DFT results

| Crystal | Symmetry | Functional | Result |
|---|---|---|---|
| Ca7H12Cl2 | P-6, no. 174 | r²SCAN | Bader volume averaged over Ca sites 13.1 Å³; Bader volume averaged over H sites 10.9 Å³; Bader volume averaged over Cl sites 25.9 Å³ |
| KAgHgCl4 | P21/m | r²SCAN+rVV10 | Bader volume averaged over K sites 21.4 Å³; Bader volume averaged over Ag sites 20.9 Å³; Bader volume averaged over Hg sites 21.2 Å³; Bader volume averaged over Cl sites 30.1 Å³ |
| Ba2MnPuO6 | Fm-3m, no. 225 | r²SCAN+U | Bader volume averaged over Ba sites 21.9 Å³; Bader volume averaged over Mn sites 6.9 Å³; Bader volume averaged over Pu sites 15.0 Å³; Bader volume averaged over O sites 12.7 Å³ |
| KNpO3 | Pnma | r²SCAN+U | Bader volume averaged over K sites 18.4 Å³; Bader volume averaged over Np sites 15.2 Å³; Bader volume averaged over O sites 15.3 Å³ |
| MgPt2Zn3 | P6/mmm, no. 191 | r²SCAN | Bader volume averaged over Mg sites 7.3 Å³; Bader volume averaged over Pt sites 25.2 Å³; Bader volume averaged over Zn sites 14.0 Å³ |
| LaC2BrO6 | C2/c | r²SCAN | Bader volume averaged over La sites 18.9 Å³; Bader volume averaged over C sites 3.0 Å³; Bader volume averaged over Br sites 29.1 Å³; Bader volume averaged over O sites 15.3 Å³ |
| Ba2Sb2Te | I4/mmm, no. 139 | r²SCAN+rVV10 | Bader volume averaged over Ba sites 29.0 Å³; Bader volume averaged over Sb sites 36.9 Å³; Bader volume averaged over Te sites 50.4 Å³ |
| Ca2Pd5Au5 | Pmmm, no. 47 | r²SCAN | Bader volume averaged over Ca sites 14.2 Å³; Bader volume averaged over Pd sites 19.3 Å³; Bader volume averaged over Au sites 21.2 Å³ |
| TlSrSeI | R3m, no. 160 | r²SCAN+rVV10 | Bader volume averaged over Tl sites 35.6 Å³; Bader volume averaged over Sr sites 19.9 Å³; Bader volume averaged over Se sites 39.0 Å³; Bader volume averaged over I sites 51.1 Å³ |
| La2NiCu | Amm2, no. 38 | r²SCAN | Bader volume averaged over La sites 25.6 Å³; Bader volume averaged over Ni sites 22.9 Å³; Bader volume averaged over Cu sites 22.3 Å³ |
| Rb2Hg2IrO6 | P-1, no. 2 | r²SCAN | Bader volume averaged over Rb sites 24.9 Å³; Bader volume averaged over Hg sites 21.7 Å³; Bader volume averaged over Ir sites 10.9 Å³; Bader volume averaged over O sites 14.4 Å³ |
| CaPd5Au7 | Imm2, no. 44 | r²SCAN | Bader volume averaged over Ca sites 13.6 Å³; Bader volume averaged over Pd sites 15.8 Å³; Bader volume averaged over Au sites 19.9 Å³ |
| BaPdAuZn | R3m, no. 160 | r²SCAN | Bader volume averaged over Ba sites 28.4 Å³; Bader volume averaged over Pd sites 24.4 Å³; Bader volume averaged over Au sites 27.9 Å³; Bader volume averaged over Zn sites 17.1 Å³ |
| MgIn | Cm | r²SCAN | Bader volume averaged over Mg sites 9.1 Å³; Bader volume averaged over In sites 37.7 Å³ |
| Y3Fe2Al4 | P-1 | r²SCAN | Bader volume averaged over Y sites 16.5 Å³; Bader volume averaged over Fe sites 21.0 Å³; Bader volume averaged over Al sites 20.3 Å³ |
| Zn4In2Ga5 | P-1, no. 2 | r²SCAN | Bader volume averaged over Zn sites 16.7 Å³; Bader volume averaged over In sites 23.1 Å³; Bader volume averaged over Ga sites 18.8 Å³ |
| UCo2Zn20 | Fd-3m, no. 227 | r²SCAN | Bader volume averaged over U sites 21.2 Å³; Bader volume averaged over Co sites 12.8 Å³; Bader volume averaged over Zn sites 14.4 Å³ |
| HgAlICl4 | C2/m, no. 12 | r²SCAN+rVV10 | Bader volume averaged over Hg sites 23.7 Å³; Bader volume averaged over Al sites 4.6 Å³; Bader volume averaged over I sites 45.9 Å³; Bader volume averaged over Cl sites 33.9 Å³ |
| Cu2Te2O5Br2 | P-4, no. 81 | r²SCAN+U | Bader volume averaged over Cu sites 11.4 Å³; Bader volume averaged over Te sites 18.9 Å³; Bader volume averaged over Br sites 35.3 Å³; Bader volume averaged over O sites 13.6 Å³ |
| La2ScZrAs4 | P2/m, no. 10 | r²SCAN | Bader volume averaged over La sites 22.2 Å³; Bader volume averaged over Sc sites 11.7 Å³; Bader volume averaged over Zr sites 15.2 Å³; Bader volume averaged over As sites 31.3 Å³ |
| Ba2LaBiO6 | C2/m, no. 12 | r²SCAN | Bader volume averaged over Ba sites 24.4 Å³; Bader volume averaged over La sites 17.7 Å³; Bader volume averaged over Bi sites 12.4 Å³; Bader volume averaged over O sites 15.2 Å³ |
| La2Pd6GeB | R-3m, no. 166 | r²SCAN | Bader volume averaged over La sites 21.3 Å³; Bader volume averaged over Pd sites 19.6 Å³; Bader volume averaged over Ge sites 17.7 Å³; Bader volume averaged over B sites 6.3 Å³ |
| ZnGa8 | I4/mmm, no. 139 | r²SCAN | Bader volume averaged over Zn sites 15.4 Å³; Bader volume averaged over Ga sites 17.7 Å³ |
| Pt3Ge2 | Cmcm, no. 63 | r²SCAN | Bader volume averaged over Pt sites 18.5 Å³; Bader volume averaged over Ge sites 12.8 Å³ |